YNi2In2 in No. 129 by r²SCAN => principal EFG component Vzz at the Y site 1.38 ×10²¹ V/m², electric field gradient asymmetry η at the yttrium nucleus 0.00
C8H7F3O in P212121 by r2SCAN+rVV10 => principal EFG component Vzz at the O site -16.2 ×10²¹ V/m², electric field gradient asymmetry η at the oxygen nucleus 0.98, magnitude of the O quadrupole coupling constant 10.0 MHz, O NQR frequency ν_NQR (highest line) 2.65 MHz
SrPdIn2Si in No. 107 by r²SCAN => principal EFG component Vzz at the Sr site 4.84 ×10²¹ V/m², electric field gradient asymmetry η at the strontium nucleus 0.00, magnitude of the Sr quadrupole coupling constant 35.7 MHz, Sr NQR frequency ν_NQR (highest line) 5.95 MHz, principal EFG component Vzz at the Pd site -5.62 ×10²¹ V/m², electric field gradient asymmetry η at the palladium nucleus 0.00
Ca3Ag4In in P4/mmm by r²SCAN => principal EFG component Vzz at the Ag site 5.26 ×10²¹ V/m², electric field gradient asymmetry η at the silver nucleus 0.56, principal EFG component Vzz at the In site 5.58 ×10²¹ V/m², electric field gradient asymmetry η at the indium nucleus 0.00, magnitude of the In quadrupole coupling constant 104 MHz, In NQR frequency ν_NQR (highest line) 17.3 MHz
Gd5Ge3C in P63/mcm by r²SCAN => principal EFG component Vzz at the Ge site 14.6 ×10²¹ V/m², electric field gradient asymmetry η at the germanium nucleus 0.19, magnitude of the Ge quadrupole coupling constant 69.4 MHz, Ge NQR frequency ν_NQR (highest line) 11.5 MHz, principal EFG component Vzz at the C site -0.94 ×10²¹ V/m², electric field gradient asymmetry η at the carbon nucleus 0.04
Mn3Rh3Se8 in No. 166 by r²SCAN => principal EFG component Vzz at the Rh site -2.64 ×10²¹ V/m², electric field gradient asymmetry η at the rhodium nucleus 0.74
Co3RhPd in Cmcm by r²SCAN => principal EFG component Vzz at the Rh site 1.97 ×10²¹ V/m², electric field gradient asymmetry η at the rhodium nucleus 0.73, principal EFG component Vzz at the Pd site -2.76 ×10²¹ V/m², electric field gradient asymmetry η at the palladium nucleus 0.46, magnitude of the Pd quadrupole coupling constant 44.1 MHz, Pd NQR frequency ν_NQR (highest line) 12.7 MHz
Fe2NiAu in No. 123 by r²SCAN => principal EFG component Vzz at the Fe site 5.01 ×10²¹ V/m², electric field gradient asymmetry η at the iron nucleus 0.06, principal EFG component Vzz at the Ni site -1.86 ×10²¹ V/m², electric field gradient asymmetry η at the nickel nucleus 0.00, magnitude of the Ni quadrupole coupling constant 7.27 MHz, Ni NQR frequency ν_NQR (highest line) 3.63 MHz